{"formula": "Mg3Se2S", "sg": "#9", "xc": "r2SCAN+rVV10", "magnetic moment [μB per formula unit]": 0.00}
{"formula": "FePdAs", "sg": "#189", "xc": "RPBE", "remark": "another spin order may be lower", "magnetic moment [μB per formula unit]": 2.72}
{"formula": "Sc2CoSb", "sg": "#11", "xc": "r2SCAN", "magnetic moment [μB per formula unit]": 0.00}
{"formula": "MnCo2Te", "sg": "#225", "xc": "r2SCAN", "magnetic moment [μB per formula unit]": 6.8}
{"formula": "InSb2Se3S3", "sg": "P-31m", "xc": "r2SCAN+rVV10", "magnetic moment [μB per formula unit]": 0.00}
{"formula": "FeGeN2", "sg": "#194", "xc": "PBEsol", "remark": "another spin order may be lower", "magnetic moment [μB per formula unit]": 1.73}
{"formula": "ScPt2Al4", "sg": "#166", "xc": "r2SCAN", "magnetic moment [μB per formula unit]": 0.00}
{"formula": "Co4CuAgAl2", "sg": "Cmmm", "xc": "HISS", "remark": "another spin order may be lower", "magnetic moment [μB per formula unit]": 7.28}
{"formula": "AgGe3Te4", "sg": "Pm", "xc": "r2SCAN+rVV10", "magnetic moment [μB per formula unit]": 0.00}
{"formula": "BaMnFeF7", "sg": "#14", "xc": "r2SCAN+U", "magnetic moment [μB per formula unit]": 0.00}
{"formula": "Gd2CuPtAl8Ge4", "sg": "#12", "xc": "HSEsol", "remark": "another spin order may be lower", "magnetic moment [μB per formula unit]": 14.27}
{"formula": "CuPdO2", "sg": "#53", "xc": "r2SCAN", "magnetic moment [μB per formula unit]": 0.00}